{"formula": "Al2 As1 In1 P2", "sg": "I4̄m2, tetragonal", "xc": "PET-OMAD-S (machine-learned potential)", "lowest optical phonon frequency at Γ (imaginary shown as negative) [1/cm]": 73.51, "directionally averaged lattice thermal conductivity κL at 300 K [W/(m·K)]": 23.69, "κL (⊥ c, 300 K) [W/(m·K)]": 26.96, "average lattice thermal conductivity of the isotopically pure crystal at 300 K [W/(m·K)]": 23.73}
{"formula": "Ruddlesden–Popper Ba₃Zr₂O₇", "case": "conduction electrons", "xc": "HSE06 + spin-orbit coupling", "maximum PF/τ at 600 K with a Seebeck coefficient of at least 100 μV/K in magnitude [×10¹⁰ W/(m K² s)]": 14, "maximum PF/τ at 900 K with a Seebeck coefficient of at least 100 μV/K in magnitude [×10¹⁰ W/(m K² s)]": 31}
{"formula": "CoSnF₆·6H₂O", "sg": "P1̄, triclinic", "xc": "r2SCAN+U+rVV10", "electron effective mass along an axis tilted 2 degrees from [111] [m_0]": 0.70, "electron effective mass perpendicular to that direction [m_0]": 0.75}
{"formula": "F1 H5 In3 O8 Tl1", "sg": "Pmn2₁, orthorhombic", "xc": "HSE06+D3", "calculated energy band gap [eV]": 2.49}
{"formula": "Ir1 K4 O4", "sg": "C2/m, monoclinic", "xc": "r2SCAN meta-GGA", "C11 [GPa]": 55.8, "C12 [GPa]": 20.3, "C13 [GPa]": 24.2, "C22 [GPa]": 95.7, "C23 [GPa]": 16.1, "C33 [GPa]": 65.5}
{"formula": "Mg2TiPd3", "sg": "Cmmm", "xc": "r2SCAN meta-GGA", "spectral position of the reflectivity minimum [nm]": 410, "reflectance at the dip minimum [%]": 43}
{"formula": "In1 Ti8", "sg": "I4/mmm, tetragonal", "xc": "DFT (PBEsol)", "lowest optical phonon frequency at Γ (imaginary shown as negative) [1/cm]": 112.4}
{"formula": "ZrSi2C3", "sg": "Imm2", "case": "+1.5% uniaxial strain along [010]", "xc": "HSE06 hybrid DFT", "lowest optical phonon frequency at Γ (imaginary shown as negative) [1/cm]": 179.0}